Computed values

## Zr11Rh7 (P1)
r²SCAN results
density: 8.29 g/cm^3
cohesion energy: 6.21 eV per atom
N(EF): 0.882 per eV per atom

## Mg2S4Si (Fd-3m, cubic)
r²SCAN results
density: 2.59 g/cm^3
E_hull (compound itself excluded from the hull): 138 meV atom⁻¹
cohesion energy: 4.03 eV per atom

## Mn2Co4GaSi (P4/mmm)
r²SCAN results
density: 8.27 g/cm^3
E_hull (compound itself excluded from the hull): -7 meV atom⁻¹
cohesion energy: 4.48 eV per atom
N(EF): 0.40 per eV per atom

## Hg2AuTaF6 (P-31m)
r²SCAN results
density: 9.39 g/cm^3
E_hull (compound itself excluded from the hull): 48 meV atom⁻¹
cohesion energy: 4.09 eV per atom
N(EF): 0.07 per eV per atom